DFT results

formula	symmetry	theory	result
indium gallium phosphide In2Ga3P5	R3m, rhombohedral	DFT (PBEsol)	unit cell volume (hexagonal axes, 30 atoms) 666.0 Å³
Ni2P3O10	P21/m	r2SCAN+U	unit cell volume (Z = 2) 339.0 Å³
V-Fe compound V5Fe	Cmmm, orthorhombic	r2SCAN meta-GGA	unit cell volume 150.4 Å³; number of formula units Z 2
In4SnGeS2	I-4	OFR2	unit cell volume 462.3 Å³; number of formula units Z 2
cadmium germanium diphosphide chalcopyrite	-	PET-OMAD-S (machine-learned potential)	unit cell volume (16 atoms) 353.9 Å³
strontium silver antimonide SrAg4Sb2	R-3m, rhombohedral	DFT (PBE)	unit cell volume (hexagonal axes) 502.3 Å³; number of formula units Z 3
InSbSe2	P4/mmm	r2SCAN+D3(BJ)	unit cell volume (4 atoms) 101.7 Å³
Heusler Pd2LiGe	Fm-3m, cubic	PET-OMAD-S (machine-learned potential)	unit cell volume (16 atoms) 213.8 Å³; volume per atom 13.36 Å³
LaH	R-3m	r2SCAN+rVV10	unit cell volume (hexagonal axes, 12 atoms) 269.4 Å³
A-type Lu2O3	P-3m1	DFT (PBEsol)	unit cell volume (5 atoms) 62.50 Å³
ZrOsSn	P-62m	HSE06 hybrid DFT	unit cell volume (Z = 3) 172.0 Å³
zirconium dodecaboride (ZrB12)	Fm-3m, cubic	rVV10	unit cell volume (Z = 4) 407.2 Å³
MnRh3Sb4	P2/m	r2SCAN+rVV10	unit cell volume (16 atoms) 317.3 Å³
HfZrO4	I41/a	MACE-MPA-0 (machine-learned potential)	unit cell volume (24 atoms) 277.0 Å³; volume per atom 11.54 Å³
molybdenum technetium fluoride MoTcF6	P4/mmm, tetragonal	r2SCAN+U	unit cell volume (8 atoms) 134.8 Å³; volume per atom 16.85 Å³
Ca2SrPo3	Immm, orthorhombic	r2SCAN+rVV10	unit cell volume 432.7 Å³; number of formula units Z 2